Simulation summary

Fe13Sn3 [Pm-3m] / PET-OMat-S (machine-learned potential) / bulk modulus B 110 GPa
gamagarite (Ba₂FeV₂O₈(OH)) / r2SCAN+U / elastic tensor component C11 129 GPa / elastic tensor component C12 59.4 GPa / elastic tensor component C13 44.1 GPa / elastic tensor component C22 122 GPa / elastic tensor component C23 59.5 GPa / elastic tensor component C33 168 GPa
MnCu5 [Amm2] / PET-OMat-S (machine-learned potential) (remark: not the ground state) / modulus of rigidity (Hill average) 47.48 GPa / E_VRH 117.0 GPa / polycrystalline Poisson's ratio ν (Hill average) 0.232 / longitudinal wave velocity of the polycrystalline aggregate 4.001 km s⁻¹ / transverse sound velocity vt of the polycrystalline aggregate 2.364 km s⁻¹ / Debye temperature derived from elastic moduli 339.3 K
Ti(SO₄)₂ [C2/m] / r2SCAN+rVV10 / hole effective mass along a* 6.9 mₑ / hole effective mass along the b axis 9.3 mₑ / m*h,∥c 12 mₑ
ferroelectric orthorhombic HfO₂, Sr_Hf-Sc_Hf / HSE (remark: the host may rearrange around Sc_Hf–Sr_Hf(+2); the host may rearrange around Sc_Hf–Sr_Hf(+1)) / transition level ε(2+/+) measured from the VBM 0.37 eV / transition level ε(2+/+) measured down from the CBM 5.71 eV
HfTi₂GeO₈ [Pm], point defect Hᵢ×, supercell size: 24 atoms, reference: pure elements / GGA-PBEsol (remark: doubtful) / formation energy 0.80 eV
film of Ga₂AsP(112) [zincblende (110)] on Si(100), fit 4 / r2SCAN+rVV10 / interface separation energy 1.39 J m⁻² / shortest interfacial contact distance 2.32 angstrom / interface dipole -0.0489 eV
titanium molybdenum carbide Ti₃MoC₄ [I4/mmm] / r²SCAN / mean imaginary part of the interband dielectric function from 800 to 2500 nm 23
Sc4Bi3Sb [P2/c] / HSE / calculated band-gap energy 0.00 eV
Sr2PdAlO6 [R-3m] / r²SCAN / Bader partial charge averaged over Sr sites 1.66 e / Bader partial charge averaged over Pd sites 1.54 e / Bader partial charge averaged over Al sites 2.59 e / Bader partial charge averaged over O sites -1.24 e
titanium rhodium phosphide TiRh₅P [P4/mmm] / r²SCAN / ρλ along the worst axis 12.2 ×10⁻¹⁶ Ω m²
Ti₂MnFePt₂Ga₂ [P4̄m2] / r²SCAN / ρλ along the worst axis 21.5 ×10⁻¹⁶ Ω m² / current spin polarisation P 12 %